Simulation summary

RbBaAlTe3 [Cmcm] | r2SCAN+rVV10 | cell volume V 969.8 Å³ | number of atoms in the cell 24
monoclinic Sn<sub>2</sub>Sb<sub>2</sub>Se<sub>5</sub> [Cm] | r²SCAN | cell volume V (Z = 2) 518.7 Å³
zincblende Si<sub>0.5</sub>Ge<sub>0.5</sub> [F-43m] | r²SCAN | cell volume V 170.4 Å³ | number of atoms in the cell 8 | volume per atom 21.30 Å³
monoclinic NaCu(SO<sub>4</sub>)F [C2/c] | r2SCAN+U | cell volume V (32 atoms) 370.9 Å³ | volume per atom 11.59 Å³
monoclinic Cs<sub>2</sub>LiNi<sub>3</sub>F<sub>12</sub> [C2/m] | PBE+U | cell volume V 530.3 Å³ | number of formula units Z 2
hexagonal Cs<sub>3</sub>FeZn<sub>2</sub>F<sub>9</sub> [P6<sub>3</sub>/mmc] | PBE+U | cell volume V (Z = 2) 501.3 Å³
TlCl [Fm-3m] | LDA | cell volume V 241.8 Å³ | number of formula units Z 4
WRu2Ga [P4/mmm] | r²SCAN | cell volume V (Z = 1) 56.23 Å³